* orthorhombic Co2Ge3TaO12 (Cmm2, No. 35): r2SCAN+U net magnetic moment 0.00 μB/formula unit
* RhZn2 (Fddd): r2SCAN net magnetic moment 0.00 μB/formula unit
* hexagonal SnAlV4C2 (P-6m2, No. 187): r2SCAN net magnetic moment 0.00 μB/formula unit
* cubic SnCoAg2 (Fm-3m, No. 225): PBE (remark: doubtful: the run may have ended in a false, metastable or unconverged electronic or spin state; another spin order may be lower) net magnetic moment 1.66 μB/formula unit
* tetragonal CsScOCN2 (P4/nmm, No. 129): r2SCAN+rVV10 net magnetic moment 0.00 μB/formula unit
* orthorhombic Ga2EuTe4 (Cccm, No. 66): r2SCAN net magnetic moment 6.98 μB/formula unit
* orthorhombic PbTl2O2 (Pna21, No. 33): r2SCAN+rVV10 net magnetic moment 0.00 μB/formula unit
* trigonal CuCo2Ge2 (P3m1, No. 156): r2SCAN (remark: the magnetic order is undecided) net magnetic moment 0.00 μB/formula unit
* trigonal AlInCu2O4 (P-3m1, No. 164): HSE06 net magnetic moment 0.00 μB/formula unit
* cubic Ni20Ta3B6 (Fm-3m, No. 225): PBE net magnetic moment 0.00 μB/formula unit
* triclinic GaCd3Mg5Se9 (P1, No. 1): HSEsol net magnetic moment 0.00 μB/formula unit
* orthorhombic Y2AsS (Pnma, No. 62): r2SCAN net magnetic moment 0.00 μB/formula unit
* tetragonal Al2LaGe2 (I4/mmm, No. 139): r2SCAN net magnetic moment 0.00 μB/formula unit
* MgNi2O4 (I41/amd): r2SCAN+U net magnetic moment 2.00 μB/formula unit
* Cu3InO6 (P21/c): r2SCAN net magnetic moment 0.00 μB/formula unit
* ScMnNi4 (F-43m): HSE03 net magnetic moment 5.86 μB/formula unit